Q: What does r2SCAN give for Sr<sub>2</sub>Mg<sub>2</sub>Ag (space group C2/c) (remark: metallic, and in good metals electrons carry most of the heat)?
A: The B/G is 2.35, the longitudinal sound velocity v<sub>L</sub> is 3.45 km/s, the shear-wave speed c<sub>s</sub> is 1.80 km/s, the average acoustic velocity is 2.01 km/s, the Debye temp. is 189 K and the minimum lattice thermal conductivity κ<sub>min</sub> is 0.39 W/mK.

Task: estimate the r2SCAN result for Sc<sub>2</sub>Se<sub>3</sub> (space group C2/m).
Answer: B/G 1.43, longitudinal sound velocity v<sub>L</sub> 4.74 km/s, shear-wave speed c<sub>s</sub> 2.85 km/s, average acoustic velocity 3.15 km/s, Debye temp. 325 K and minimum lattice thermal conductivity κ<sub>min</sub> 0.70 W/mK

Q: What does r2SCAN give for La<sub>2</sub>SnO<sub>2</sub>S<sub>3</sub> (space group Pnma)?
A: The B/G is 1.83, the longitudinal sound velocity v<sub>L</sub> is 4.75 km/s, the shear-wave speed c<sub>s</sub> is 2.67 km/s, the average acoustic velocity is 2.97 km/s, the Debye temp. is 322 K and the minimum lattice thermal conductivity κ<sub>min</sub> is 0.74 W/mK.

Task: estimate the r2SCAN result for FeRhIr<sub>2</sub> (space group I-4m2) (remark: metallic, and in good metals electrons carry most of the heat).
Answer: B/G 1.86, longitudinal sound velocity v<sub>L</sub> 5.48 km/s, shear-wave speed c<sub>s</sub> 3.07 km/s, average acoustic velocity 3.42 km/s, Debye temp. 426 K and minimum lattice thermal conductivity κ<sub>min</sub> 1.1 W/mK

Q: What does r2SCAN give for Ag<sub>3</sub>PtF<sub>7</sub> (space group Cm)?
A: The B/G is 4.76, the longitudinal sound velocity v<sub>L</sub> is 3.00 km/s, the shear-wave speed c<sub>s</sub> is 1.22 km/s, the average acoustic velocity is 1.38 km/s, the Debye temp. is 168 K and the minimum lattice thermal conductivity κ<sub>min</sub> is 0.51 W/mK.

Task: estimate the r2SCAN+U result for CrV<sub>2</sub>O<sub>4</sub> (space group I4<sub>1</sub>/a).
Answer: B/G 2.07, longitudinal sound velocity v<sub>L</sub> 7.29 km/s, shear-wave speed c<sub>s</sub> 3.95 km/s, average acoustic velocity 4.41 km/s, Debye temp. 596 K and minimum lattice thermal conductivity κ<sub>min</sub> 1.7 W/mK

Task: estimate the r2SCAN+rVV10 result for K<sub>3</sub>SnTe<sub>3</sub> (space group P2<sub>1</sub>/c).
Answer: B/G 1.75, longitudinal sound velocity v<sub>L</sub> 2.74 km/s, shear-wave speed c<sub>s</sub> 1.56 km/s, average acoustic velocity 1.73 km/s, Debye temp. 151 K and minimum lattice thermal conductivity κ<sub>min</sub> 0.28 W/mK

Q: What does r2SCAN give for SrAu<sub>2</sub>Sn<sub>2</sub> (space group P2<sub>1</sub>/m) (remark: metallic, and in good metals electrons carry most of the heat)?
A: The B/G is 4.35, the longitudinal sound velocity v<sub>L</sub> is 3.09 km/s, the shear-wave speed c<sub>s</sub> is 1.30 km/s, the average acoustic velocity is 1.47 km/s, the Debye temp. is 149 K and the minimum lattice thermal conductivity κ<sub>min</sub> is 0.37 W/mK.

Task: estimate the r2SCAN+rVV10 result for CsVOCl<sub>4</sub> (space group C2).
Answer: B/G 2.04, longitudinal sound velocity v<sub>L</sub> 2.73 km/s, shear-wave speed c<sub>s</sub> 1.49 km/s, average acoustic velocity 1.66 km/s, Debye temp. 166 K and minimum lattice thermal conductivity κ<sub>min</sub> 0.36 W/mK

Q: What does r2SCAN give for Y8GaAs3Se4 (space group R-3m) (remark: metallic, and in good metals electrons carry most of the heat)?
A: The B/G is 1.50, the longitudinal sound velocity v<sub>L</sub> is 5.07 km/s, the shear-wave speed c<sub>s</sub> is 3.01 km/s, the average acoustic velocity is 3.34 km/s, the Debye temp. is 341 K and the minimum lattice thermal conductivity κ<sub>min</sub> is 0.73 W/mK.

Task: estimate the r2SCAN+U result for InCrTaO<sub>6</sub> (space group P4<sub>2</sub>nm).
Answer: B/G 2.83, longitudinal sound velocity v<sub>L</sub> 6.65 km/s, shear-wave speed c<sub>s</sub> 3.26 km/s, average acoustic velocity 3.66 km/s, Debye temp. 486 K and minimum lattice thermal conductivity κ<sub>min</sub> 1.5 W/mK

Task: estimate the r2SCAN result for Sc<sub>6</sub>Zn<sub>5</sub>Ge (space group Cmmm) (remark: metallic, and in good metals electrons carry most of the heat).
Answer: B/G 1.75, longitudinal sound velocity v<sub>L</sub> 5.44 km/s, shear-wave speed c<sub>s</sub> 3.10 km/s, average acoustic velocity 3.44 km/s, Debye temp. 388 K and minimum lattice thermal conductivity κ<sub>min</sub> 0.93 W/mK

Q: What does r2SCAN give for CuZnSe2 (space group R3m) (remark: metallic, and in good metals electrons carry most of the heat)?
A: The B/G is 3.14, the longitudinal sound velocity v<sub>L</sub> is 4.22 km/s, the shear-wave speed c<sub>s</sub> is 1.99 km/s, the average acoustic velocity is 2.24 km/s, the Debye temp. is 241 K and the minimum lattice thermal conductivity κ<sub>min</sub> is 0.59 W/mK.

Q: What does r2SCAN give for Ag<sub>2</sub>Au<sub>2</sub>Zn<sub>3</sub> (space group C2/m) (remark: metallic, and in good metals electrons carry most of the heat)?
A: The B/G is 4.14, the longitudinal sound velocity v<sub>L</sub> is 3.52 km/s, the shear-wave speed c<sub>s</sub> is 1.51 km/s, the average acoustic velocity is 1.70 km/s, the Debye temp. is 201 K and the minimum lattice thermal conductivity κ<sub>min</sub> is 0.57 W/mK.

Q: What does r2SCAN give for Y2Pt3AuAl4 (space group P-4m2) (remark: metallic, and in good metals electrons carry most of the heat)?
A: The B/G is 4.34, the longitudinal sound velocity v<sub>L</sub> is 4.24 km/s, the shear-wave speed c<sub>s</sub> is 1.78 km/s, the average acoustic velocity is 2.01 km/s, the Debye temp. is 226 K and the minimum lattice thermal conductivity κ<sub>min</sub> is 0.62 W/mK.

Q: What does r2SCAN give for Nd(OH)<sub>3</sub> (space group P6<sub>3</sub>/m)?
A: The B/G is 2.73, the longitudinal sound velocity v<sub>L</sub> is 4.72 km/s, the shear-wave speed c<sub>s</sub> is 2.34 km/s, the average acoustic velocity is 2.63 km/s, the Debye temp. is 369 K and the minimum lattice thermal conductivity κ<sub>min</sub> is 1.2 W/mK.

Q: What does r2SCAN give for Fe<sub>2</sub>CoAl<sub>4</sub> (space group I4/mmm) (remark: metallic, and in good metals electrons carry most of the heat)?
A: The B/G is 1.43, the longitudinal sound velocity v<sub>L</sub> is 6.69 km/s, the shear-wave speed c<sub>s</sub> is 4.03 km/s, the average acoustic velocity is 4.45 km/s, the Debye temp. is 557 K and the minimum lattice thermal conductivity κ<sub>min</sub> is 1.4 W/mK.

Task: estimate the r2SCAN result for AlV<sub>3</sub>O<sub>9</sub> (space group C2/c).
Answer: B/G 1.41, longitudinal sound velocity v<sub>L</sub> 5.82 km/s, shear-wave speed c<sub>s</sub> 3.51 km/s, average acoustic velocity 3.88 km/s, Debye temp. 474 K and minimum lattice thermal conductivity κ<sub>min</sub> 1.2 W/mK

Q: What does r2SCAN give for YAgAl<sub>3</sub> (space group I-4m2) (remark: metallic, and in good metals electrons carry most of the heat)?
A: The B/G is 1.68, the longitudinal sound velocity v<sub>L</sub> is 5.68 km/s, the shear-wave speed c<sub>s</sub> is 3.27 km/s, the average acoustic velocity is 3.63 km/s, the Debye temp. is 401 K and the minimum lattice thermal conductivity κ<sub>min</sub> is 0.94 W/mK.

Task: estimate the r2SCAN result for VCo<sub>4</sub>Ga<sub>5</sub> (space group P4/mmm) (remark: metallic, and in good metals electrons carry most of the heat).
Answer: B/G 1.76, longitudinal sound velocity v<sub>L</sub> 5.67 km/s, shear-wave speed c<sub>s</sub> 3.22 km/s, average acoustic velocity 3.58 km/s, Debye temp. 463 K and minimum lattice thermal conductivity κ<sub>min</sub> 1.3 W/mK

Task: estimate the r2SCAN result for Pd<sub>2</sub>HfGa (space group P6<sub>3</sub>/mmc) (remark: metallic, and in good metals electrons carry most of the heat).
Answer: B/G 2.94, longitudinal sound velocity v<sub>L</sub> 4.63 km/s, shear-wave speed c<sub>s</sub> 2.24 km/s, average acoustic velocity 2.51 km/s, Debye temp. 292 K and minimum lattice thermal conductivity κ<sub>min</sub> 0.77 W/mK

Task: estimate the r2SCAN result for ZnTiTeO<sub>6</sub> (space group P-31c).
Answer: B/G 2.61, longitudinal sound velocity v<sub>L</sub> 6.26 km/s, shear-wave speed c<sub>s</sub> 3.15 km/s, average acoustic velocity 3.53 km/s, Debye temp. 471 K and minimum lattice thermal conductivity κ<sub>min</sub> 1.4 W/mK

Task: estimate the r2SCAN result for TaNbP<sub>2</sub> (space group Imm2) (remark: metallic, and in good metals electrons carry most of the heat).
Answer: B/G 1.67, longitudinal sound velocity v<sub>L</sub> 6.47 km/s, shear-wave speed c<sub>s</sub> 3.73 km/s, average acoustic velocity 4.14 km/s, Debye temp. 491 K and minimum lattice thermal conductivity κ<sub>min</sub> 1.2 W/mK

Q: What does r2SCAN+rVV10 give for C<sub>12</sub>H<sub>10</sub>ClIN<sub>2</sub> (space group P-1)?
A: The B/G is 2.93, the longitudinal sound velocity v<sub>L</sub> is 3.08 km/s, the shear-wave speed c<sub>s</sub> is 1.49 km/s, the average acoustic velocity is 1.68 km/s, the Debye temp. is 222 K and the minimum lattice thermal conductivity κ<sub>min</sub> is 0.67 W/mK.